Calculated properties

r²SCAN run on K2GeBr4 in C2/m, no. 12, +0.5% biaxial strain in the (001) plane finished: min. optical phonon freq. at Γ (imag. as negative) = -74.30 cm^-1, average high-frequency dielectric constant = 3.708, long-wavelength refractive index n_∞ averaged over polarisation directions = 1.925
r²SCAN run on Hf3MoZn2 in Cmmm finished: DOS(E_F) (with SOC) = 0.74 per eV per atom
LAK run on RbLiSeO4 in F-43m (remark: doubtful) finished: hole effective mass m_h* harmonically averaged over directions = 2.239 m_e
HSE06 run on MgAg3 in P63/mmc, (0001) surface, 4.7 Å film finished: calculated VBM–CBM gap = 0.00 eV
r2SCAN+rVV10 run on C18H20N2O4S2 in P-1, no. 2 finished: B/G = 1.98, longitudinal sound velocity v_L = 4.20 km s⁻¹, transverse elastic wave velocity v_t = 2.31 km s⁻¹, mean sound velocity v_m = 2.57 km s⁻¹, T_D = 364 K, minimum lattice contribution to the thermal conductivity = 1.1 W m⁻¹ K⁻¹
HSE06 run on RbCeSe4 in P4/nbm, no. 125 finished: calculated smallest direct gap = 2.20 eV
r²SCAN run on LaTi2Mn3 in P4/mmm, no. 123 (remark: doubtful) finished: min. optical phonon freq. at Γ (imag. as negative) = 62.17 cm^-1
r2SCAN+U+rVV10 run on GaSnF7 in R-3, no. 148 finished: E_form = -2.71 eV per atom